Task: estimate the DFT (PBEsol) result for CsCoS2 (Immm) (remark: other calculations of this phase find no net moment).
Answer: magnetic moment 0.56 μB per formula unit